{"compound": "In5NP3As", "space_group": "R3m", "method": "DFT (r2SCAN)", "cell volume V (hexagonal axes, 30 atoms) [Å³]": 724.3}
{"compound": "PdCoMnTi", "space_group": "F-43m", "method": "DFT (r2SCAN)", "unit cell volume [Å³]": 226.2, "number of atoms in the cell": 16, "volume per atom [Å³]": 14.14}
{"compound": "GaInSc3N5", "space_group": "R3m", "method": "DFT (r2SCAN)", "unit cell volume (hexagonal axes, 30 atoms) [Å³]": 336.7}
{"compound": "KTeS", "space_group": "I-42d", "method": "r2SCAN+rVV10", "cell volume [Å³]": 1560, "number of formula units Z": 16}
{"compound": "Na2LiWO3F3", "space_group": "R3", "method": "DFT (PBEsol)", "volume of the conventional unit cell (hexagonal axes) [Å³]": 375.9, "number of atoms in the cell": 30}
{"compound": "Ir3Sr2O8", "space_group": "C2/m", "method": "DFT (r2SCAN)", "cell volume [Å³]": 364.3, "number of formula units Z": 2, "volume per atom [Å³]": 14.01}
{"compound": "Au2GaSb", "space_group": "R3m", "method": "r2SCAN-L", "volume of the conventional unit cell (hexagonal axes, Z = 3) [Å³]": 263.0, "volume per atom [Å³]": 21.92}
{"compound": "Zn2CdSe3", "space_group": "P3m1", "method": "PET-OMat-S+D3(BJ) (machine-learned potential)", "unit cell volume (12 atoms) [Å³]": 295.2, "volume per atom [Å³]": 24.60}
{"compound": "As2Te2S", "space_group": "R-3m", "method": "HSE06+D3", "unit cell volume (hexagonal axes, Z = 3) [Å³]": 354.4}
{"compound": "cubic ZrO2", "space_group": "Fm-3m", "method": "PET-OMat-S (machine-learned potential)", "conventional cell volume (12 atoms) [Å³]": 134.0, "volume per atom [Å³]": 11.17}
{"compound": "AgTeO3", "space_group": "P21/m", "method": "DFT (PBEsol)", "volume of the unit cell (Z = 4) [Å³]": 272.4}
{"compound": "WOs", "space_group": "Pmma", "method": "DFT (PBE)", "cell volume [Å³]": 60.96, "number of formula units Z": 2}